1. germanium ditelluride (GeTe2) in I-42d: r2SCAN+rVV10 band centre from the valence band top (filled shells, Te 5p) -2.44 eV
2. Cs2 K1 Se4 U1 in P2/m: r2SCAN+rVV10 band centre from the valence band top (filled shells, U 5f) -0.72 eV, electrons per atom (filled shells, Se 4p) 4.7, band centre from the valence band top (filled shells, Se 4p) -1.43 eV
3. PuSeI in Pmmn: r2SCAN+rVV10 band centre from the valence band top (filled shells, I 5p) -2.32 eV
4. Cd2 Cl7 Tl3 in Pbam: r2SCAN+rVV10 band centre from the valence band top (filled shells, Cl 3p) -2.27 eV
5. Ce2 K1 Li1 Se4 in Cmcm: r2SCAN+rVV10 band centre from the valence band top (filled shells, Se 4p) -2.68 eV
6. K2Sb2Se5 in P-1: r2SCAN+rVV10 band centre from the valence band top (filled shells, Se 4p) -2.54 eV
7. Na1 Pb1 Rb1 Se2 in C2/m: r2SCAN+rVV10 band centre from the valence band top (filled shells, Se 4p) -1.44 eV
8. As1 Ge3 P2 in C2/m: r2SCAN+rVV10 band centre from the valence band top (filled shells, As 4p) -3.39 eV, electrons per atom (filled shells, P 3p) 3.5, band centre from the valence band top (filled shells, P 3p) -3.70 eV
9. Ag1 Ba1 Ce1 S1 Se2 in Cmcm: r2SCAN+rVV10 band centre from the valence band top (filled shells, Ce 4f) -0.26 eV, electrons per atom (filled shells, Se 4p) 4.9, band centre from the valence band top (filled shells, Se 4p) -2.82 eV, electrons per atom (filled shells, S 3p) 4.9, band centre from the valence band top (filled shells, S 3p) -3.66 eV
10. Li2HgGeSe4 in I-42m: r2SCAN+rVV10 band centre from the valence band top (filled shells, Se 4p) -1.74 eV
11. La4 Mg1 Te7 in Cm: r2SCAN+rVV10 band centre from the valence band top (filled shells, Te 5p) -2.00 eV
12. Al1 Hg2 K1 S4 in I222: r2SCAN+rVV10 band centre from the valence band top (filled shells, S 3p) -1.79 eV